{"compound": "Cu3Au-type Ir3Ta", "method": "LDA", "volume of the conventional unit cell [Å³]": 57.37, "number of atoms in the cell": 4}
{"compound": "C20H20N10NiO2S4", "space_group": "P-1", "method": "r2SCAN+rVV10", "volume of the conventional unit cell [Å³]": 572.9, "number of formula units Z": 1, "volume per atom [Å³]": 10.05}
{"compound": "N2TaW", "space_group": "P31m", "method": "GGA-PBEsol", "unit cell volume [Å³]": 131.7, "number of atoms in the cell": 12}
{"compound": "CaNiPCl", "space_group": "I-4m2", "method": "RPBE", "unit cell volume [Å³]": 335.0, "number of atoms in the cell": 16}
{"compound": "SiTi2", "space_group": "I4/mcm", "method": "GGA-PBEsol", "unit cell volume (12 atoms) [Å³]": 181.6}
{"compound": "InGaAl2N4", "space_group": "P-42m", "method": "GGA-PBEsol", "cell volume V [Å³]": 94.60, "number of atoms in the cell": 8, "volume per atom [Å³]": 11.83}
{"compound": "gupeiite (Fe3Si)", "method": "OFR2", "volume of the conventional unit cell [Å³]": 170.2, "number of atoms in the cell": 16}
{"compound": "Ga2In3Lu3Ni", "space_group": "P-62m", "method": "r²SCAN", "unit cell volume [Å³]": 184.5, "number of atoms in the cell": 9}